Calculated properties

| Formula | Symmetry | Method | Spin magnetisation [T] |
|---|---|---|---|
| Mn3SiC | No. 63 | r2SCAN + spin-orbit coupling | 1.58 |
| Mo2Fe3Co | No. 194 | r2SCAN + spin-orbit coupling | 1.48 |
| NiIrPt6 | No. 139 | r2SCAN + spin-orbit coupling | 0.26 |
| Cr23C6-type Co23B6 | - | r2SCAN + spin-orbit coupling | 1.48 |